Simulation summary

- CeRu2As2 in I4/mmm: PET-OMat-S (machine-learned potential) unit cell volume 183.3 Å³, number of atoms in the cell 10, volume per atom 18.33 Å³
- MnPd5Cd2 in C2/m: r²SCAN unit cell volume 509.4 Å³, number of atoms in the cell 32, volume per atom 15.92 Å³